First-principles data

With r²SCAN+rVV10 with HSE06 band edges, we obtain for a native Zn interstitial (Zn(i)) in wurtzite ZnTe (P63mc, #186) (defect formation energy minimized over growth conditions) a formation energy (charge +2, Fermi level at VBM) of 0.51 eV, a formation energy (charge +1, Fermi level at VBM) of 1.10 eV, a formation energy (charge 0, Fermi level at VBM) of 2.11 eV, a formation energy (charge -1, Fermi level at VBM) of 5.05 eV and a formation energy (charge -2, Fermi level at VBM) of 7.10 eV.

Calculations on C14H12BrN5O2 (P-1, #2) with r²SCAN+rVV10 shifted to the HSE06 gap yield a n (λ = 589 nm, E at 38° to b) of 1.63, an index of refraction at 589 nm along a principal axis tilted 53° from a of 1.95 and a refractive index at 589 nm at 38° to the c axis of 2.18.

Calculations on AuCrS2 (R-3m) with PBEsol+U (remark: without LO-TO splitting) yield a highest optical phonon frequency at Γ of 433 cm-1.

Calculations on Mg2Ni3Ge (R-3m) with r2SCAN meta-GGA yield a Bader partial charge averaged over Mg sites of 1.59 e, a Bader partial charge averaged over Ni sites of -0.85 e and a Bader partial charge averaged over Ge sites of -0.61 e.

With GGA-PBEsol, we obtain for Mg2HfO4 (C2/m, #12) (remark: without LO-TO splitting) a highest optical phonon frequency at Γ of 725 cm-1.

With HISS+SOC, we obtain for MoPtSi (Cmmm, #65) a calculated energy gap of 0.00 eV.

With r2SCAN meta-GGA, we obtain for V5Cr3 (P4/mmm, #123) a CIE 1976 lightness of 80, a color coordinate a* of -2, a b* of 1 and a C* of 2.

Calculations on Ag3CrTi3S8 (R-3m, #166) with HSE06 hybrid DFT yield a calculated energy gap of 0.63 eV.

With r²SCAN+rVV10, we obtain for Fm-3m calcium fluoride (111) grown on P63/mmc lithium phosphide (0001) an interface separation energy of 0.401 J m-2, a shortest interatomic distance across the interface of 1.97 Å and an interface dipole (ID) of -0.231 eV.

With r2SCAN meta-GGA, we obtain for Na4Np3TcN8 (R-3m, #166) a bandgap calculated with spin–orbit coupling (SOC) of 0.00 eV.

With r²SCAN+rVV10 and r²SCAN, we obtain for CdZnTe2 (R3m) a centre wavenumber of the strongest Raman band of 125 cm-1, an area percentage of the strongest Raman peak of 81, a scattering efficiency per unit path length and solid angle of the strongest Raman peak of 320 ×10⁻⁹ per cm per sr, a total Raman scattering efficiency of 390 ×10⁻⁹ per cm per sr and an average ion-clamped dielectric constant of 7.74.

With HSE06 hybrid DFT, we obtain for Fr2KScCl6 (Fm-3m) a calculated smallest valence-to-conduction band separation at the same k-point of 5.70 eV, a bandgap calculated with spin–orbit coupling (SOC) of 5.67 eV and a calculated lowest direct energy gap with spin–orbit effects of 5.69 eV.

Calculations on ScZr2Fe4Ge4 (Immm, #71) with r2SCAN meta-GGA yield a ΔEf of -0.50 eV atom⁻¹.

Calculations on Cu4SnTe4 (I4/mmm) with r²SCAN+rVV10 yield a ΔEf of -0.01 eV atom⁻¹.

With r2SCAN meta-GGA, we obtain for CaLa2Si2 (P4/mbm) a Ca-3d N(EF) per eV per Ca atom of 0.18, a La-5d N(EF) per eV per La atom of 0.54, a La-4f N(EF) per eV per La atom of 0.039 and a Si-3p N(EF) per eV per Si atom of 0.093.

Calculations on ScRh6Ge4 (P-6m2, #187) with r2SCAN meta-GGA yield a real relative permittivity (n² − k²) at 633 nm of 1.0 and an Im(ε) at 633 nm of 22.

With r2SCAN meta-GGA, we obtain for half-Heusler TiCoSb (at a temperature of 600 K) a phonon thermal conductivity of 12 W/(m·K), an isotopically pure lattice thermal conductivity of 12 W/(m·K), a polycrystalline lattice thermal conductivity (100 nm grain size) of 8.0 W/(m·K), a phonon thermal diffusivity of 4.9 mm²/s, a CV per unit volume of 2.42 MJ/(m³ K) and a Cv-weighted anharmonic phonon linewidth as % of frequency of 0.86.

Calculations on MgIn2(BO3)2 (P-1, #2) with r2SCAN meta-GGA yield an oxygen 2p occupation number per atom of 5.0 and a barycentre of the filled part of the O 2p band referenced to the valence band edge Ev of -3.95 eV.

With r2SCAN meta-GGA, we obtain for Hf2Co2Ni5 (C2/m) a Hf-5d N(EF) per eV per Hf atom of 0.55, a Co-3d N(EF) per eV per Co atom of 0.77 and a Ni-3d N(EF) per eV per Ni atom of 0.47.

With r²SCAN+rVV10, we obtain for MnRh3Sb4 (P2/m, #10) a max. atomic moment of 3.66 μ_B, a magnetization of 0.00 T, an abs((N_↑ − N_↓)/(N_↑ + N_↓)) at EF of 0.00 % and an energetic preference for ferromagnetism over the lowest-lying alternative ordering of -27.8 meV per magnetic atom.

With r²SCAN+D3(BJ), we obtain for TiPtTe4 (P-3m1, #164) a density of 7.876 g/cm³, a mean nearest-neighbor separation of 2.732 Å, an a-axis lattice constant of 3.938 Å, a lattice parameter c of 23.65 Å and an average Te-site bond length (3 nearest neighbors) of 2.733 Å.

Calculations on Sr3YFeO6 (R-3c, #167) (at a temperature of 300 K) with r²SCAN+U yield a frequency at 50% cumulative lattice thermal conductivity of 71 cm-1 and a frequency at 90% cumulative lattice thermal conductivity of 223 cm-1.

With r²SCAN+rVV10, we obtain for R3m nickel(II) sulfide (10-11) grown on Fdd2 palladium tetrafluoride (100) a shortest interatomic distance across the interface of 1.86 Å.

Calculations on ordered CaPtSi0.5Ge2.5 (Amm2, #38) with MACE-MPA-0 (machine-learned potential) yield a volume per atom of 20.0 Å³/atom.

Calculations on Cd2ScZn (F-43m, #216) with GGA-PBEsol yield a ΔEf of -0.24 eV atom⁻¹.

Calculations on substitutional Zn on the Ga site (Zn(Ga)) in ordered Ga0.5Al0.5BAs2 (Amm2, #38) (sublattice concentration 1/4) with HSE06 hybrid DFT (remark: doubtful: it includes the strain energy of another functional's geometry) yield a substitution energy of 0.64 eV.

Calculations on FeSn(BO3)2 (P-1, #2) with r²SCAN+U yield an absolute value of the nuclear quadrupole coupling constant of boron of 2.73 MHz and a highest B NQR frequency of 1.36 MHz.

With r2SCAN meta-GGA, we obtain for Ca2Ir3Sn (R-3m, #166) a product of resistivity and electron mean free path along the least favourable axis of 16.9 ×10⁻¹⁶ Ω m².

Calculations on NiGa2S4 (P-3m1) (at 300 K) with r²SCAN+rVV10 yield a size of cubic forces relative to harmonic forces in per cent for classical thermal motion of 17, a four-phonon percentage of the total scattering rate of heat-carrying phonons of 5 and a percentage of lattice thermal conductivity from wave-like tunnelling of 0.00.

With r2SCAN meta-GGA, we obtain for Nd2Fe12P7 (P-6, #174) a volume-normalised absorption cross-section of a small spherical particle in water over 400–700 nm of 16 μm²/μm³ and a volume-normalised absorption cross-section of a small spherical particle in water over 700–1350 nm of 4.9 μm²/μm³.

With HSE06 hybrid DFT, we obtain for substitutional La on the Sr site (La(Sr)) in ordered Sr0.5Ca1.5Ge (Pmc21, #26) a (+/0) CTL above the VBM of 0.82 eV and a (+/0) CTL below the CBM of 0.00 eV.

Calculations on Sr2BiScO6 (P21/c) (at 300 K) with r2SCAN meta-GGA yield a size of cubic forces relative to harmonic forces in per cent for classical thermal motion of 16, a four-phonon percentage of the total scattering rate of heat-carrying phonons of 9 and a percentage of lattice thermal conductivity from wave-like tunnelling of 11.